Task: estimate the DFT-PBE result for MnV (space group No. 221).
Answer: volume of the unit cell (Z = 1) 23.68 Å³ and volume per atom 11.84 Å³

Task: estimate the GFN1-xTB (tight binding) result for α-Si3N4 (space group P31c).
Answer: cell volume V 320.1 Å³ and number of formula units Z 4

Q: What does PET-OMat-S (machine-learned potential) give for CdZr3 (space group No. 221)?
A: The cell volume V (4 atoms) is 88.48 Å³.

Task: estimate the PET-MAD-S 1.6 (machine-learned potential) result for ScY2BN4 (space group No. 47).
Answer: unit cell volume (8 atoms) 99.02 Å³

Q: What does DFT-PBE give for Pb2Cd2AgAu (space group No. 22)?
A: The volume of the unit cell (Z = 4) is 586.6 Å³.

Task: estimate the Stillinger-Weber (force field) result for Cd5S2SeTe2 (space group No. 8).
Answer: unit cell volume 576.0 Å³, number of formula units Z 2 and volume per atom 28.80 Å³

Q: What does N12 give for InCaP (space group No. 156)?
A: The conventional cell volume is 74.79 Å³ and the number of formula units Z is 1.

Task: estimate the r²SCAN+U result for CuTa2O6 (space group P42/mnm).
Answer: unit-cell volume (18 atoms) 204.7 Å³

Q: What does MACE-MPA-0 (machine-learned potential) give for PbFeGe (space group No. 127)?
A: The conventional cell volume is 227.3 Å³ and the number of atoms in the cell is 12.

Q: What does PET-OMAD-S (machine-learned potential) give for Ba2ZnTeO6 (space group Fm-3m)?
A: The cell volume V (40 atoms) is 547.4 Å³.

Task: estimate the r²SCAN+U+rVV10 result for Mn12F23 (space group No. 65).
Answer: cell volume (Z = 4) 1868 Å³ and volume per atom 13.34 Å³

Q: What does HSEsol give for InZnHgAgSeS3 (space group No. 1)?
A: The unit cell volume (8 atoms) is 188.8 Å³ and the volume per atom is 23.60 Å³.

Q: What does DFT-r2SCAN give for Hf16C5N3 (space group No. 166)?
A: The conventional cell volume (hexagonal axes) is 1154 Å³ and the number of formula units Z is 3.

Task: estimate the DFT-r2SCAN result for Al2Pt4La (space group No. 139).
Answer: unit cell volume (Z = 2) 244.3 Å³

Q: What does r²SCANh give for AlB2-type HoB2?
A: The unit cell volume (Z = 1) is 35.52 Å³ and the volume per atom is 11.84 Å³.

Q: What does MACE-MPA-0 (machine-learned potential) give for In6Sr2Si (space group No. 164)?
A: The cell volume V (9 atoms) is 249.1 Å³ and the volume per atom is 27.68 Å³.

Task: estimate the PBE+D3(BJ) result for monoclinic Ga2S3 (space group Cc).
Answer: unit-cell volume 426.6 Å³, number of atoms in the cell 20 and volume per atom 21.33 Å³

Q: What does PET-OMat-S (machine-learned potential) give for HgPb4SSe4 (space group No. 160) (remark: doubtful: it relaxed to a cell whose proportions differ from the given one's by over 8%)?
A: The unit-cell volume (hexagonal axes) is 1114 Å³ and the number of atoms in the cell is 30.

Q: What does DFT-HSE06 give for Ir3MnLa2P4 (space group No. 115)?
A: The unit-cell volume is 165.1 Å³ and the number of formula units Z is 1.

Q: What does DFT-r2SCAN give for Al2La2B9 (space group No. 139)?
A: The unit cell volume is 634.9 Å³ and the number of formula units Z is 4.

Q: What does DFT-PBE give for TiWSn6 (space group C2/m)?
A: The unit-cell volume is 362.6 Å³, the number of atoms in the cell is 16 and the volume per atom is 22.66 Å³.

Task: estimate the MACE-MPA-0 (machine-learned potential) result for SnCuNi2 (space group No. 25).
Answer: unit cell volume (Z = 2) 106.6 Å³

Q: What does DFT-r2SCAN give for CuAgSe (space group No. 63)?
A: The volume of the conventional unit cell is 240.4 Å³, the number of atoms in the cell is 12 and the volume per atom is 20.03 Å³.

Task: estimate the r²SCANh result for SrBaO2 (space group No. 166).
Answer: volume of the unit cell (hexagonal axes) 228.7 Å³ and number of formula units Z 3